Ni3AgSn2Sb (Cm) was studied in GGA-PBEsol, where its volume of the conventional unit cell equals 236.4 Å³ and its number of formula units Z equals 2.